{"compound": "Zr2NiPtCu2In2", "space_group": "P-4m2", "method": "r2SCAN", "energy above hull [meV/atom]": 22, "cohesive energy [eV/atom]": 4.80, "states at Fermi level [per eV per atom]": 0.35, "unenhanced Sommerfeld coefficient [mJ/(mol K²)]": 6.64, "density [g/cm³]": 9.96, "formation energy with spin-orbit coupling [eV/atom]": -0.513}
{"compound": "SrRuRh2Ga4", "space_group": "R-3m", "method": "r2SCAN", "energy above hull [meV/atom]": 51, "cohesive energy [eV/atom]": 4.38, "states at Fermi level [per eV per atom]": 0.26, "unenhanced Sommerfeld coefficient [mJ/(mol K²)]": 4.88, "density [g/cm³]": 7.88}
{"compound": "La2YCu", "space_group": "P4mm", "method": "r2SCAN", "energy above hull [meV/atom]": 55, "cohesive energy [eV/atom]": 4.04, "states at Fermi level [per eV per atom]": 0.92, "unenhanced Sommerfeld coefficient [mJ/(mol K²)]": 8.64, "density [g/cm³]": 6.10}
{"compound": "AgTiSnS4", "space_group": "Imma", "method": "r2SCAN", "energy above hull [meV/atom]": 0.0, "cohesive energy [eV/atom]": 4.09, "states at Fermi level [per eV per atom]": 0.26, "unenhanced Sommerfeld coefficient [mJ/(mol K²)]": 4.34, "density [g/cm³]": 4.48, "formation energy with spin-orbit coupling [eV/atom]": -0.851}